* LiCa3P2H [Pnma]: hybrid DFT (HSE06) theoretical band-gap energy 2.35 eV
* ZnBeGe2N4 [Pc]: hybrid DFT (HSE06) theoretical band-gap energy 3.97 eV
* ZnBe4Te5 [I-4m2]: hybrid DFT (HSE06) theoretical band-gap energy 2.63 eV
* Ba3GeSe4 [Pm]: hybrid DFT (HSE06) theoretical band-gap energy 1.56 eV
* BaMgPH [P6_3mc], (0001) in-plane biaxial strain of -2%: hybrid DFT (HSE06) theoretical band-gap energy 1.77 eV
* Cu4LiAl [C2/m]: PBEsol+D3(BJ) theoretical band-gap energy 0.00 eV
* HgCd2Te2S [Cmc2_1]: r2SCAN+rVV10 theoretical band-gap energy 0.72 eV
* Ba2DyPaS6 [P21/c]: hybrid DFT (HSE06) (remark: 4f levels left out) theoretical band-gap energy 3.15 eV
* Ca2PdCl8 [C2/m]: hybrid DFT (HSE06) theoretical band-gap energy 2.04 eV
* CdPtSi [Pnma]: TM theoretical band-gap energy 0.00 eV
* Ba3Sb2O6 [P-1]: DFT (r2SCAN) theoretical band-gap energy 3.17 eV
* ScSbTe3 [R3m]: HSE06+D3 theoretical band-gap energy 0.42 eV